{"compound": "In₂ZnPt₂RhY₃", "space_group": "Amm2", "method": "DFT (r2SCAN)", "elastic modulus c11 [GPa]": 125, "elastic modulus c12 [GPa]": 88.2, "elastic modulus c13 [GPa]": 98.8, "elastic modulus c22 [GPa]": 163, "elastic modulus c23 [GPa]": 81.9, "elastic modulus c33 [GPa]": 148}